Calculated properties

r2SCAN+rVV10 with HSE06 band edges run on cubic Laves phase YNi₂ (100)/tetragonal Sr₃SiO₅ (100) interface (remark: this method failed a lab check: a barrier's change between two metals on one substrate) finished: electron Schottky barrier = 1.41 eV, hole Schottky barrier = 4.20 eV